r2SCAN predicts that MgSrH4 [Cmc21] has a density of 2.60 g/cm3, an energy relative to competing phases of -6 meV/atom and a cohesive energy of the solid of 2.63 eV per atom.
r²SCAN+U predicts that CoMn2TiO6 [R3] has an average electron effective mass of 4.30 m0.